{"formula": "Mn₂Zn", "sg": "I4/mmm, #139", "xc": "r2SCAN", "bulk modulus B_0 [GPa]": 82}
{"formula": "KTlPdClBr₃", "sg": "Pm, #6", "xc": "r2SCAN+SOC", "cell volume per atom [A^3/atom]": 33.2}
{"formula": "C₂H₈AsNO₃", "sg": "P2₁, #4", "xc": "r2SCAN+rVV10", "mass per unit volume [g cm⁻³]": 2.11}
{"formula": "Ag3Zn13", "sg": "Amm2", "xc": "r2SCAN", "shortest Zn–Zn bond length [Å]": 2.67, "nearest-neighbour Ag–Zn distance [Å]": 2.72}